DFT (PBE) run on InCu7O4 [C2/m, #12] finished: unit cell volume = 351.4 Å³, number of formula units Z = 2
MACE-MPA-0 (machine-learned potential) run on NiPd [P-6m2, #187] finished: conventional cell volume = 26.73 Å³, number of atoms in the cell = 2, volume per atom = 13.37 Å³
PBE0 run on K2SrMgBi2 [P-4m2, #115] finished: conventional cell volume (Z = 1) = 236.8 Å³, volume per atom = 39.47 Å³
DFT (PBEsol) run on ordered CaMgSi0.5Ge0.5 [Pmn21, #31] finished: unit cell volume = 270.1 Å³, number of atoms in the cell = 12
DFT (PBEsol) run on TaPbSe2 [P-6m2, #187] finished: cell volume V (Z = 1) = 95.25 Å³
r2SCAN+rVV10 run on K3Bi2Br9 [P1, #1] finished: volume of the conventional unit cell (Z = 1) = 492.1 Å³, volume per atom = 35.15 Å³
r2SCAN+D3(BJ)-ATM run on V3S2 [I4/mmm, #139] finished: unit cell volume = 145.4 Å³, number of formula units Z = 2
r2SCAN meta-GGA run on Sc12Hf11WN24 [P-6m2, #187] finished: unit cell volume (Z = 1) = 543.8 Å³
MS2 run on Fe2Cu3Ge [P63/mmc, #194] finished: cell volume (Z = 2) = 146.3 Å³, volume per atom = 12.19 Å³
DFT (PBEsol) run on LaAuGa [Imm2, #44] finished: cell volume V = 267.8 Å³, number of atoms in the cell = 12
r2SCAN meta-GGA run on Cu2ZnB2S5 [P1, #1] finished: unit cell volume (10 atoms) = 150.9 Å³
r2SCAN meta-GGA run on Sc5Co2Al4 [Pbam, #55] finished: unit cell volume = 390.5 Å³, number of atoms in the cell = 22
r2SCAN meta-GGA run on Ir8AgAu [P2/m, #10] finished: unit cell volume = 147.4 Å³, number of atoms in the cell = 10
r2SCAN+U run on NaFe3O5 [Pnnm] finished: unit cell volume (Z = 4) = 389.9 Å³, volume per atom = 10.83 Å³
MACE-MPA-0+D3(BJ) (machine-learned potential) run on CdZn5S4Se2 [P3m1, #156] finished: unit-cell volume = 256.4 Å³, number of formula units Z = 1, volume per atom = 21.37 Å³
r2SCAN meta-GGA run on ordered NiTe0.5Se0.5 [Amm2, #38] finished: unit cell volume (8 atoms) = 143.6 Å³